Computed values

* Zn0.25Fe0.75V2O4 [#88], random solid solution: r2SCAN+U avg. NN spacing (Zn–O) 1.98 angstrom, avg. NN spacing (Fe–O) 2.01 angstrom
* Nb5Ge0.75Ga2.25 [I4/mcm], random alloy: r2SCAN avg. NN spacing (Nb–Ge) 2.78 angstrom, avg. NN spacing (Nb–Ga) 2.79 angstrom, avg. NN spacing (Ge–Ga) 2.56 angstrom, mean nearest-neighbour Ga–Ga distance 2.52 angstrom
* GdTi0.25Fe0.75O3 [Pnma], random alloy: r2SCAN+U avg. NN spacing (Ti–O) 1.97 angstrom, avg. NN spacing (Fe–O) 2.06 angstrom
* Al3.75Ir0.25C3 [#166], random solid solution: r2SCAN avg. NN spacing (Al–C) 2.06 angstrom, avg. NN spacing (Ir–C) 2.18 angstrom
* (Bi0.6335As0.3665)2Te3 [#166], random solid solution: r2SCAN+rVV10 avg. NN spacing (Bi–Te) 3.14 angstrom, avg. NN spacing (As–Te) 3.00 angstrom
* (Bi0.625Ir0.375)2Te3 [#166], random solid solution: r2SCAN+rVV10 avg. NN spacing (Bi–Te) 3.15 angstrom, avg. NN spacing (Ir–Te) 2.72 angstrom
* HfRh0.733Co0.267 [#221], random solid solution: r2SCAN avg. NN spacing (Hf–Rh) 2.81 angstrom, avg. NN spacing (Hf–Co) 2.79 angstrom